DFT results

r2SCAN+D3(BJ)-ATM gives C4H12F2CuN20 (P4nc) (remark: another spin order may be lower) a M_tot per f.u. of 1.00 μ_B. r2SCAN predicts that Cs3Bi2NbV2O12 (Cc) has a total magnetic moment of 0.00 μB per formula unit. PBEsol predicts that VRuAs (P-62m) has a total magnetic moment of 0.00 μB per formula unit. r2SCAN+U predicts that NiCr2O7 (P-1) (remark: the magnetic order is undecided) has a magnetic moment per formula unit of 0.00 μB. r2SCAN gives ThCo3 (C2/m) (remark: the magnetic order is undecided) a magnetic moment of 3.41 μB/formula unit. r2SCAN+rVV10 gives cubic perovskite CsCaF3 (Pm-3m) a net magnetic moment of 0.00 μB per formula unit. r2SCAN+rVV10 gives Ag2TeO2 (P21) a total magnetic moment of 0.00 μB per formula unit. r2SCAN predicts that YBiCl6 (R3) has a magnetic moment of 0.00 μB per formula unit. LDA predicts that VMo2O8 (P-3m1) (remark: another spin order may be lower) has a magnetic moment of 0.97 μB/formula unit. r2SCAN gives AgAsTeO6 (R3) a net moment of 0.00 μB/formula unit. HSE06 gives GaAlTeO6 (Cmmm) a net moment of 0.00 μB/formula unit. HSE06 predicts that TlHgF3 (Cmcm) has a total magnetic moment of 0.00 μB/formula unit. r2SCANh gives BaCu2O2 (I41/amd) a magnetic moment of 0.00 μB/formula unit. r2SCAN gives TaF (P42/m) a total magnetic moment of 0.00 μB/formula unit. r2SCAN gives VRu3Ir2 (Cmcm) a magnetic moment per formula unit of 0.00 μB. r2SCAN+rVV10 predicts that CuAlGeSe4 (I-4) has a total magnetic moment of 0.00 μB/formula unit.